Simulation summary

formula	space group	method	result
rhombohedral Sc3ZnN	R-3c, rhombohedral	r²SCAN	sunlight absorbed by an opaque piece 53 %; daylight through a 10 nm film 29 %; width of hyperbolic range 0.00 eV; mean interband ε2 from 800 to 2500 nm 21
monoclinic LaAsSe	P21/m, monoclinic	r2SCAN+rVV10	sunlight absorbed by an opaque piece 63 %; daylight through a 10 nm film 42 %; width of hyperbolic range 0.00 eV; mean interband ε2 from 800 to 2500 nm 7.8
cubic InRh5S8	F-43m, cubic	r²SCAN	sunlight absorbed by an opaque piece 57 %; daylight through a 10 nm film 32 %; mean interband ε2 from 800 to 2500 nm 11